First-principles data

orthorhombic Cs8P2S in No. 71 / r²SCAN+rVV10 / ΔEf -0.6 eV per atom
rhombohedral ordered Cd0.25Zn0.75O in No. 166 / rVV10 / ΔEf -1.4 eV per atom
hexagonal Th2PtP2 in No. 194 / r2SCAN meta-GGA / ΔEf -1.6 eV per atom
trigonal NbMoSi4C6 in No. 156 / DFT (PBEsol) / ΔEf 0.1 eV per atom